Computed values

* melt-quenched amorphous Zr<sub>33.33</sub>O<sub>66.67</sub> (at.%), missing O atom (VO), site-to-site average: HSE06 (remark: this method failed its lab check; a learned potential made the glass; the carrier often lies away from the defect) E(0/2-) - E<sub>VBM</sub> 4.70 eV, E<sub>CBM</sub> - E(0/2-) 0.51 eV, E(1+/2-) - E<sub>VBM</sub> 4.58 eV, E<sub>CBM</sub> - E(1+/2-) 0.63 eV
* diamond cubic Si (Fd-3m), Au on Si's site next to Ge on Si's site: HSE06 E(1+/0) - E<sub>VBM</sub> 0.24 eV, donor ionization energy (1+/0) 0.90 eV, acceptor ionization energy (0/1-) 0.72 eV, E<sub>CBM</sub> - E(0/1-) 0.43 eV
* HfZrO4 (Pc), La on Hf's site next to W on Hf's site, an ordered alloy: HSE06 E(1-/2-) - E<sub>VBM</sub> 4.78 eV, E<sub>CBM</sub> - E(1-/2-) 0.80 eV
* FeSi<sub>4</sub>P<sub>4</sub> (P1, No. 1), Se-on-P substitution (SeP), on the 1a site, fractional coordinates 0.16, 0.01, 0.31: r²SCAN with HSE06 band edges E(1+/0) - E<sub>VBM</sub> 1.83 eV, donor ionization energy (1+/0) 0.04 eV
* Ta<sub>2</sub>O<sub>5</sub> (Cm, No. 8), O self-interstitial (O<sub>i</sub>): DD-RSH-CAM (remark: further charges may be stable) E(3+/2+) - E<sub>VBM</sub> 1.28 eV, E<sub>CBM</sub> - E(3+/2+) 4.50 eV, E(2+/2-) - E<sub>VBM</sub> 2.30 eV, E<sub>CBM</sub> - E(2+/2-) 3.47 eV
* w-AlN, Ca–Ge complex (CaAl–GeAl): HSE06 E(2+/1+) - E<sub>VBM</sub> 0.10 eV, E<sub>CBM</sub> - E(2+/1+) 5.50 eV, E(1+/0) - E<sub>VBM</sub> 0.66 eV, donor ionization energy (1+/0) 4.94 eV, E(0/2-) - E<sub>VBM</sub> 5.14 eV, E<sub>CBM</sub> - E(0/2-) 0.46 eV
* PdGeO<sub>4</sub> (C2/m, No. 12), Pd self-interstitial (Pd<sub>i</sub>): HSE06 E(2+/1+) - E<sub>VBM</sub> 2.48 eV, E<sub>CBM</sub> - E(2+/1+) 0.63 eV
* A-type La<sub>2</sub>O<sub>3</sub>, oxygen divacancy (VO–VO): PBE0 E(3+/2+) - E<sub>VBM</sub> 4.04 eV, E(2+/1+) - E<sub>VBM</sub> 4.30 eV, E(1+/0) - E<sub>VBM</sub> 4.88 eV, acceptor ionization energy (0/1-) 5.23 eV